Task: estimate the r2SCAN+D3(BJ) result for downeyite (O$_{2}$Se).
Answer: unit-cell volume (Z = 8) 352.0 Å³